Crystal  Symmetry  Functional  λ (r2SCAN, 0.05 holes/atom)  r2SCAN ωln for hole doping of 0.05 per atom [meV]  Anisotropic Tc at a doping of 0.05 holes per atom (r2SCAN) [K]  r2SCAN-calculated critical temperature for superconductivity at a hole doping level of 0.05 per atom [K]
ZnTe  F-43m  r2SCAN  0.201  9.2  0.0  0.0